Calculated properties

Crystal, Symmetry, Method, Result
Ag2TcBr4F2, P-1, r²SCAN+rVV10, theoretical band gap 1.29 eV
Ba6Au2P, Pnnm, r²SCAN, field gradient Vzz (P) 0.14 ×10²¹ V/m²; field gradient's asymmetry (P) 0.12
CuCN2, Cmcm, r²SCAN, bulk over shear modulus 2.31; longitudinal sound speed 4.74 km/s; transverse sound speed 2.48 km/s; mean sound speed 2.78 km/s; Debye temperature 372 K; minimum lattice thermal conductivity 1.1 W/(m K)
Cd2SnS3, P-3m1, DFT-LDA, elastic constant C44 40.28 GPa; Poisson's ratio (Hill average) 0.319; longitudinal speed of sound in a polycrystal 4.641 km/s; transverse speed of sound in a polycrystal 2.392 km/s; elastic Debye temperature 292.4 K